| Crystal | Symmetry | Method | Calculated bandgap energy [eV] |
|---|---|---|---|
| KCuS | P4/nmm | HSE06 hybrid DFT | 1.8 |
| Rb2Ni3Se4 | Fddd | HSE06 hybrid DFT | 1.8 |
| BaUO4 | R-3m | HSE06 hybrid DFT | 3.4 |
| NaH2BS3O12 | C2 | HSE06 hybrid DFT | 8.1 |